Computed values

Crystal & Symmetry & Method & θ_CW [K] \\
\hline
Y2CoPdO6 & P21/c & r2SCAN+U & -1.9 \\